Simulation summary

r2SCAN meta-GGA predicts that Cu2 Pd2 Pt3 [C2/m] has a CIE L* of 86, a CIE a* of 0.00, a b* of 4 and a chroma (C*_ab) of 4.